{"formula": "orthorhombic La₃Ni₈Zn₃", "sg": "Immm", "xc": "r2SCAN", "cell volume [Å³]": 465.6, "number of formula units Z": 2, "volume per atom [Å³]": 16.63}
{"formula": "monoclinic ScB₃S₆", "sg": "P2₁/c", "xc": "r²SCAN+rVV10", "unit cell volume [Å³]": 1617, "number of atoms in the cell": 80}
{"formula": "LiPd4CuAl2", "sg": "R-3m", "xc": "PET-OMat-S (machine-learned potential)", "unit cell volume (hexagonal axes) [Å³]": 332.2, "number of atoms in the cell": 24}
{"formula": "cubic AuSn₂", "sg": "Fm3̄m", "xc": "MACE-MPA-0 (machine-learned potential)", "volume of the unit cell (12 atoms) [Å³]": 314.9}